Computed values

[r2SCAN+SOC] CaHfNi10 (Pmmm): spin part of the magnetisation = 0.28 T